Simulation summary

- triclinic Ba2V3F12 (barium vanadium fluoride) (P-1, triclinic): r²SCAN+U gap slope with pressure 3.4 meV/GPa, calculated gap slope with log volume -0.19 eV, calculated least direct gap slope with log volume -0.18 eV, log moment slope with log volume 0.02, hydrostatic bulk modulus 54.0 GPa
- half-Heusler HoNiSb: r²SCAN (remark: 4f levels left out) gap slope with pressure 5.6 meV/GPa, calculated gap slope with log volume -0.57 eV, calculated least direct gap slope with log volume -1.74 eV, hydrostatic bulk modulus 102 GPa
- orthorhombic ordered Ba0.75Ca0.25Se (Cmmm, orthorhombic): r²SCAN+rVV10 gap slope with pressure -47.8 meV/GPa, calculated gap slope with log volume 2.05 eV, calculated least direct gap slope with log volume 2.01 eV, hydrostatic bulk modulus 43.0 GPa
- C12H24Br2N6S3Zn (R3): r²SCAN+rVV10 gap slope with pressure 21.3 meV/GPa, calculated gap slope with log volume -0.32 eV, calculated least direct gap slope with log volume -0.18 eV, hydrostatic bulk modulus 15.1 GPa
- triclinic Eu3AuO6 (europium gold oxide) (P-1, triclinic): r²SCAN gap slope with pressure 3.6 meV/GPa, calculated gap slope with log volume -0.44 eV, calculated least direct gap slope with log volume -1.09 eV, log moment slope with log volume 0.13, hydrostatic bulk modulus 123 GPa
- rhombohedral NaSr3RuO6 (sodium strontium ruthenium oxide) (R-3c, rhombohedral): r²SCAN gap slope with pressure -8.9 meV/GPa, calculated gap slope with log volume 0.93 eV, calculated least direct gap slope with log volume 0.89 eV, log moment slope with log volume 0.10, hydrostatic bulk modulus 104 GPa
- orthorhombic CdGeAsP (I212121, orthorhombic): r²SCAN gap slope with pressure 91.4 meV/GPa, calculated gap slope with log volume -6.15 eV, calculated least direct gap slope with log volume -6.15 eV, hydrostatic bulk modulus 67.3 GPa
- orthorhombic NaCu2NbS4 (sodium copper niobium sulfide) (Ama2, orthorhombic): r²SCAN gap slope with pressure -80.4 meV/GPa, calculated gap slope with log volume 0.87 eV, calculated least direct gap slope with log volume 0.67 eV, hydrostatic bulk modulus 10.8 GPa
- cubic ordered Sr0.25Ca0.75O (Pm-3m, cubic): r²SCAN gap slope with pressure -12.0 meV/GPa, calculated gap slope with log volume 1.32 eV, calculated least direct gap slope with log volume 1.32 eV, hydrostatic bulk modulus 110 GPa
- monoclinic AsSe2 (C2/m, monoclinic): r²SCAN+rVV10 gap slope with pressure -59.2 meV/GPa, calculated gap slope with log volume 1.29 eV, hydrostatic bulk modulus 21.7 GPa